Computed values

RuB2(001) (Pmmn)/WS2(0001) (P63/mmc) by r2SCAN+rVV10 (remark: this method failed a lab check: work of separation) => W_sep 1.34 J/m2
HfZrO4(001) (P-1) [baddeleyite (001)]/Zn2PN3(100) (Cmc21) by r2SCAN+rVV10 => W_sep 2.33 J/m2, smallest cross-interface atomic separation 1.92 Å, interface dipole potential step ΔV 0.940 eV
Mg(0001) (P63/mmc)/BAs(110) (F-43m) by r2SCAN+rVV10 (remark: this method failed a lab check: work of separation) => W_sep 1.67 J/m2
Si(100) (Fd-3m)/RbN3(001) (I4/mcm) by r2SCAN+rVV10 => W_sep 0.74 J/m2, smallest cross-interface atomic separation 1.76 Å, interface dipole potential step ΔV 0.66 eV
P42/mnm MgF2(110) on I-42d CdSiAs2(101) by r2SCAN+rVV10 => W_sep 0.38 J/m2, smallest cross-interface atomic separation 2.38 Å, interface dipole potential step ΔV 0.03 eV
CaZrO3(010) (Pnma)/ZnIn2Se4(100) (I-4) by r2SCAN+rVV10 => W_sep 0.49 J/m2, smallest cross-interface atomic separation 2.07 Å, interface dipole potential step ΔV -1.10 eV
BN(110) (F-43m)/MoTe2(0001) (P63/mmc) by r2SCAN+rVV10 => W_sep 0.329 J/m2, smallest cross-interface atomic separation 3.46 Å, interface dipole potential step ΔV -0.0610 eV
LiF(100) (Fm-3m)/Cs2HgO2(001) (I4/mmm) by r2SCAN+rVV10 => W_sep 0.205 J/m2, smallest cross-interface atomic separation 3.20 Å, interface dipole potential step ΔV 0.314 eV
Ti3AlC(100) (Pm-3m)/Pt2Te3(0001) (R-3m) by r2SCAN+rVV10 => W_sep 1.48 J/m2, smallest cross-interface atomic separation 2.72 Å, interfacial contact potential -0.25 eV
WC(10-10) (P-6m2)/Mg2SiO4(100) (Pnma) by r2SCAN+rVV10 (remark: this method failed a lab check: work of separation) => W_sep 0.805 J/m2
Sr3GeO(100) (Pnma)/HfO2(100) (P42/nmc), lattice match 2 by r2SCAN+rVV10 => W_sep 1.19 J/m2, smallest cross-interface atomic separation 2.43 Å, interface dipole potential step ΔV -0.417 eV
LaSeF(0001) (P63/mmc)/YSF(0001) (P63/mmc), lattice match 3 by r2SCAN+rVV10 => W_sep 1.61 J/m2, smallest cross-interface atomic separation 2.25 Å, interface dipole potential step ΔV -2.71 eV
NaCl(110) (Fm-3m)/LaGaO3(001) (Pnma), lattice match 2 by r2SCAN+rVV10 => W_sep 0.959 J/m2, smallest cross-interface atomic separation 2.45 Å, interface dipole potential step ΔV 0.190 eV
Pd(110) (Fm-3m)/MgTe2O5(010) (Pbcn) by r2SCAN+rVV10 (remark: this method failed a lab check: work of separation) => W_sep 1.13 J/m2
Ti5Si4(001) (P41212)/Rb2HgO2(001) (I4/mmm) by r2SCAN+rVV10 (remark: this method failed a lab check: work of separation) => W_sep 2.25 J/m2
TaO2(101) (P42/mnm)/Si(111) (Fd-3m) by r2SCAN+rVV10 (remark: this method failed a lab check: work of separation) => W_sep 2.16 J/m2
Cu(001)/Si-terminated La2SiO5(010) (X1 oxyorthosilicate structure) by r2SCAN+rVV10 (remark: this method failed a lab check: a work of adhesion's change between two substrates) => W_sep 0.85 J/m2, effective work of adhesion min(W_sep, 2γ_metal) 0.85 J/m2, Young contact angle θ_Y 125 °
CaSO4(100) (Cmcm)/Sb2Te2Se(0001) (R-3m) by r2SCAN+rVV10 => W_sep 0.240 J/m2, smallest cross-interface atomic separation 3.27 Å, interface dipole potential step ΔV -0.0503 eV
Bi2Ir2O7(100) (Fd-3m)/FeNi3(100) (Pm-3m) by r2SCAN+rVV10 => W_sep 2.41 J/m2, smallest cross-interface atomic separation 1.84 Å, interfacial contact potential 0.20 eV
PbTiO3(110) (Pm-3m)/Ag2MoO4(110) (Fd-3m) by r2SCAN+rVV10 => W_sep 1.09 J/m2, smallest cross-interface atomic separation 2.03 Å, interface dipole potential step ΔV -0.815 eV
K3P(0001) (P63/mmc)/OsAs2(001) (Pnnm) by r2SCAN+rVV10 => W_sep 0.84 J/m2, smallest cross-interface atomic separation 3.20 Å, interface dipole potential step ΔV -2.94 eV
MgO2H2(0001) (P-3m1)/Rb2Te(111) (Fm-3m) by r2SCAN+rVV10 => W_sep 0.480 J/m2, smallest cross-interface atomic separation 2.62 Å, interface dipole potential step ΔV -0.300 eV
CrSb(10-10) (P63/mmc)/AuSn(10-10) (P63/mmc) by r2SCAN+rVV10 => W_sep 1.78 J/m2, smallest cross-interface atomic separation 2.82 Å, interfacial contact potential 0.537 eV
LaRu2(111) (Fd-3m)/TiO2(101) (P42/mnm) by r2SCAN+rVV10 (remark: this method failed a lab check: work of separation) => W_sep 1.89 J/m2